Computed values

Ca3Mn2Si4O14 in C2/c, T/K = 600; r2SCAN+U; κph 1.5 W m⁻¹ K⁻¹; isotopically pure κph 1.5 W m⁻¹ K⁻¹; κph with boundary scattering for 100 nm grains 1.5 W m⁻¹ K⁻¹; thermal diffusivity due to phonons 0.49 mm²/s; volumetric heat capacity at constant volume 3.10 MJ/(m³ K); anharmonic phonon line width in % of frequency (heat-capacity-weighted average) 5.7